{"formula": "Pd8SbAs2", "sg": "#12", "xc": "DFT-r2SCAN", "mean Bader atomic volume of palladium [Å³]": 16.1, "mean Bader atomic volume of antimony [Å³]": 17.7, "mean Bader atomic volume of arsenic [Å³]": 14.1}
{"formula": "Fe2GaSi", "sg": "#221", "xc": "DFT-r2SCAN", "n(Fe 3d) per atom summed over filled states": 7.2, "DOS-weighted average of E − E_F over occupied Fe 3d states [eV]": -1.57, "n(Ga 4s) per atom summed over filled states": 1.0, "DOS-weighted average of E − E_F over occupied Ga 4s states [eV]": -7.97, "n(Ga 4p) per atom summed over filled states": 2.3, "DOS-weighted average of E − E_F over occupied Ga 4p states [eV]": -4.75}